According to HSE, orthorhombic Cu2MgSe2 (Pnnm, No. 58) has a theoretical bandgap energy of 1.12 eV.
According to GGA-PBEsol, Cu_i[0] in trigonal SrRhO6I (P312, No. 149) (27-atom cell, from the pure elements) has a defect formation enthalpy ΔH_f of 1.98 eV.
At the r²SCAN level, PuIn3 (Pm-3m) shows a Re ε_r at 633 nm wavelength of -14 and an imaginary dielectric function ε_2(633 nm) of 31.
At the r²SCAN level, tetragonal SrPd3P (P4/nmm, No. 129) shows a modulus of rigidity of 39.3 GPa, an E of 105 GPa, a Poisson ratio (ν) of 0.34, a crystallographic density D_x of 7.83 g/cm3, a hydrostatic bulk modulus of 106 GPa and an A^U of 0.42.
At the r²SCAN level, the random-alloy phase of Cu0.625Ag0.375GaSe2 (I-42d, No. 122) shows an alloy mixing energy E_mix of 8.8 meV/atom, an alloy interaction parameter of 0.150 eV per shared site, a crystallographic density D_x of 5.58 g/cm3 and a relative volume of mixing ΔV_mix/V_Vegard of -0.1 %.
At the r²SCAN level, orthorhombic CsPaWO6 (Imma, No. 74) shows an average net Bader charge per Cs atom of 0.92 e, an average net Bader charge per Pa atom of 3.02 e, an average net Bader charge per W atom of 3.21 e and an average net Bader charge per O atom of -1.19 e.
At the r²SCAN level, tetragonal SmAu2Si2 (I4/mmm, No. 139) shows a plasma frequency along the a axis of 5.1 eV and a ħω_p,c of 5.2 eV.
According to r2SCAN+U shifted to the HSE06 gap, NaUTiO5 (C2/c) has a refractive index extrapolated to infinite wavelength of 1.89, an ε_∞ of 3.58, a refractive index at a wavelength of 589 nm of 1.93, a long-wavelength refractive-index anisotropy of 0.044, a Δn at 589 nm of 0.048 and an Abbe number V_d of 29.
According to r²SCAN, trigonal ZrNbGeC (P-3m1, No. 164) has a Nb quadrupolar coupling magnitude of 15.0 MHz, a position of the highest-frequency peak in the niobium NQR spectrum of 2.49 MHz, an electric field gradient V_zz at Ge of -18.2 ×10²¹ V/m², an asymmetry parameter η of the Ge EFG tensor of 0.00, a Ge quadrupolar coupling magnitude of 86.2 MHz and a position of the highest-frequency peak in the germanium NQR spectrum of 14.4 MHz.
At the rVV10 level, trigonal Zn2Al2Se5 (P-3m1, No. 164) shows a lowest zone-center optical phonon frequency (negative if imaginary) of -84.75 1/cm.
According to r²SCAN, rhombohedral La2Pd6As (R-3m, No. 166) has a first-neighbor distance r(Pd–As) of 2.52 angstrom and a first-neighbor distance r(La–Pd) of 2.97 angstrom.
At the r2SCAN+rVV10 level, cubic Au7Ge (Fm-3m, No. 225) shows a volume per atom of 17.3 Å^3/atom.
According to AM05, a neutral Al vacancy in CuAl2Se4 (P-42m) (28-atom cell) (remark: doubtful: the average over energy may be far from the value at the Fermi level itself, and can even change the other way) has a near-Fermi-level density of states (DOS, window half-width ≈ 0.4 eV) of 0.436 states/eV per atom.
According to r2SCAN+rVV10 shifted to the HSE06 gap, C4H6O4Zn (P21/c) has a refractive index extrapolated to infinite wavelength of 1.55, an ε_∞ of 2.42, a refractive index at a wavelength of 589 nm of 1.57, a long-wavelength refractive-index anisotropy of 0.103, a Δn at 589 nm of 0.109 and an Abbe number V_d of 61.
At the GGA-PBEsol level, monoclinic La3CuO6 (P2/m, No. 10) (remark: doubtful) shows an ε(0) of 19.1.
According to r²SCAN, monoclinic MgCuAgSnTe4 (P2, No. 3) (2 + 2 superlattice) has a mean interatomic distance between copper and its 4 nearest neighbouring atoms of 2.586 angstrom and a mean interatomic distance between silver and its 4 nearest neighbouring atoms of 2.772 angstrom.